amorphous H45B30N25 at 1.892 g/cm³ by r²SCAN with HSE06's shift (remark: a learned potential made the glass; this method failed a lab check: refractive index) → refractive index at 633 nm 1.964
amorphous In-Si-O (cation ratio In:Si = 91:9) by r²SCAN with HSE06's shift (remark: a learned potential made the glass) → refractive index at 633 nm 2.093